DFT results

Calculations on interstitial Co in MgCoBO4 (space group Pnma, No. 62) with r2SCAN with HSE06 band edges yield an E(2+/+) - E_VBM of 2.42 eV, an E_CBM - E(2+/+) of 1.98 eV, an E(+/0) - E_VBM of 2.80 eV and a donor ionization energy (+/0) of 1.60 eV. With r2SCAN+rVV10 with HSE06 band edges, we obtain for Se on N's site in La4N2Se3 (space group C2/c) (remark: further charges may be stable) an E(+/0) - E_VBM of 2.35 eV and a donor ionization energy (+/0) of 0.04 eV. With DFT-HSE06, we obtain for substitutional Zr on the Y site in YPS4 (yttrium thiophosphate) (space group I41/acd, No. 142) (8a site at (0, 0.25, 0.38)) an E(+/0) - E_VBM of 2.24 eV, a donor ionization energy (+/0) of 0.97 eV, an acceptor ionization energy (0/−) of 2.63 eV, an E_CBM - E(0/−) of 0.58 eV, an E(−/3−) - E_VBM of 2.89 eV and an E_CBM - E(−/3−) of 0.31 eV. Calculations on a vacancy on the H sublattice in collinsite (Ca2Mg(PO4)2·2H2O) (Wyckoff 2i, at 0.08 0.17 0.68 in direct coordinates) with r2SCAN with HSE06 band edges yield an E(+/0) - E_VBM of 0.89 eV, a donor ionization energy (+/0) of 6.58 eV, an acceptor ionization energy (0/−) of 1.86 eV and an E_CBM - E(0/−) of 5.61 eV. Calculations on a vacancy on the Al sublattice in Sr3AlSb3 (space group Cmce, No. 64) with DFT-HSE06 yield an E(+/−) - E_VBM of 0.36 eV, an E_CBM - E(+/−) of 0.67 eV, an E(−/2−) - E_VBM of 0.38 eV, an E_CBM - E(−/2−) of 0.65 eV, an E(2−/3−) - E_VBM of 0.57 eV and an E_CBM - E(2−/3−) of 0.45 eV. Calculations on Li at an interstitial site in beta-tricalcium dinitride with r2SCAN with HSE06 band edges yield an E(+/0) - E_VBM of 1.70 eV and a donor ionization energy (+/0) of 0.02 eV. Calculations on H at an interstitial site in skutterudite Co2Ge3Te3 (space group R-3, No. 148) with r2SCAN with HSE06 band edges yield an E(+/−) - E_VBM of 0.50 eV and an E_CBM - E(+/−) of 0.60 eV. With DFT-HSE06, we obtain for substitutional Mo on the Y site in YAG (yttrium aluminum garnet) an acceptor ionization energy (0/−) of 5.34 eV and an E_CBM - E(0/−) of 0.97 eV. Calculations on substitutional Hf on the Ga site next to substitutional C on the O site in beta-gallia (space group C2/m, No. 12) with DFT-HSE06 (remark: the host may rearrange around C_O–Hf_Ga(+3); the host may rearrange around C_O–Hf_Ga(+2)) yield an E(3+/2+) - E_VBM of 1.90 eV and an E_CBM - E(3+/2+) of 2.29 eV. With DFT-HSE06, we obtain for a vacancy on the Mg sublattice next to substitutional Na on the Mg site in MgO (magnesia) (space group Fm-3m, No. 225) an E(2−/3−) - E_VBM of 1.76 eV and an E_CBM - E(2−/3−) of 4.78 eV. Calculations on Ti on C's site in Si2(CN2)N2 (space group Aea2) with DD-RSH-CAM yield an E(2−/3−) - E_VBM of 6.02 eV, an E_CBM - E(2−/3−) of 1.44 eV, an E(3−/4−) - E_VBM of 6.77 eV and an E_CBM - E(3−/4−) of 0.69 eV. With DD-RSH-CAM, we obtain for H at an interstitial site in LaAlO3 (lanthanum aluminum oxide) (space group Cmcm, No. 63) an E(+/−) - E_VBM of 5.46 eV and an E_CBM - E(+/−) of 2.33 eV. With r2SCAN with HSE06 band edges, we obtain for interstitial La in LaTmO3 (space group Pnma) (remark: further charges may be stable; 4f levels left out) an E(−/3−) - E_VBM of 5.65 eV and an E_CBM - E(−/3−) of 0.80 eV. Calculations on H at an interstitial site in Ca2V2O7 (calcium pyrovanadate) (space group C2/m, No. 12) with DD-RSH-CAM yield an E(+/0) - E_VBM of 3.36 eV and a donor ionization energy (+/0) of 3.37 eV. With r2SCAN with HSE06 band edges, we obtain for a vacancy on the O sublattice in Ba3Y2O6 (space group I4/mmm, No. 139) (at (x, y, z) = (0, 0.5, 0.08), Wyckoff 8g) (remark: further charges may be stable) an E(2+/+) - E_VBM of 2.88 eV, an E_CBM - E(2+/+) of 1.11 eV, an E(+/0) - E_VBM of 3.67 eV and a donor ionization energy (+/0) of 0.32 eV. Calculations on a vacancy on the O sublattice in Ag2Ti4O9 (space group C2/m, No. 12) (Wyckoff 4i, at 0.48 0 0.14 in direct coordinates) with r2SCAN with HSE06 band edges yield an E(2+/0) - E_VBM of 1.61 eV, an E_CBM - E(2+/0) of 1.57 eV, an acceptor ionization energy (0/−) of 2.59 eV and an E_CBM - E(0/−) of 0.59 eV.